| formula | space group | theory | result |
|---|---|---|---|
| Cr5S4 | I4/m | r2SCAN meta-GGA | largest sphere-integrated spin magnetic moment 3.23 μB |
| Br8KOsTl2 | P2/m | r2SCAN+rVV10 | largest sphere-integrated spin magnetic moment 1.32 μB |
| ZnPdScO4 | C2/c | r2SCAN meta-GGA | largest sphere-integrated spin magnetic moment 0.53 μB; altermagnetic stabilisation energy, min E_other − min E_AM -25 meV per magnetic atom |
| Cs2PbMnF6 | Fm-3m | r2SCAN+U | largest sphere-integrated spin magnetic moment 4.26 μB |
| AsMnNaO4 | Pnma | r2SCAN+U | largest sphere-integrated spin magnetic moment 4.22 μB; altermagnetic stabilisation energy, min E_other − min E_AM -2.3 meV per magnetic atom |
| Co3ZnZr4 | Pmm2 | r2SCAN meta-GGA | largest sphere-integrated spin magnetic moment 1.23 μB |
| Zn2Cr5(PO4)6 | P-1 | r2SCAN+U | largest sphere-integrated spin magnetic moment 3.12 μB |
| AsCoNi5 | P4/mmm | r2SCAN meta-GGA | largest sphere-integrated spin magnetic moment 2.19 μB |
| CeN4Pu2 | Fd-3m | r2SCAN meta-GGA | largest sphere-integrated spin magnetic moment 3.54 μB |
| Nb2MnNi9 | P4/mmm | r2SCAN meta-GGA | largest sphere-integrated spin magnetic moment 3.85 μB |
| Np2PuRb3Te6 | P-31m | r2SCAN+rVV10 | largest sphere-integrated spin magnetic moment 5.00 μB |
| Co2Mg4Sc5 | Pbam | r2SCAN meta-GGA | largest sphere-integrated spin magnetic moment 1.13 μB; altermagnetic stabilisation energy, min E_other − min E_AM -7.8 meV per magnetic atom |